Computed values

CdZn4Se3Te2 in Cm
functional: AM05
unit cell volume: 513.0 Å³
number of atoms in the cell: 20

Hg2C in Pn-3m
functional: r2SCAN+rVV10
unit cell volume: 117.5 Å³
number of formula units Z: 2
volume per atom: 19.59 Å³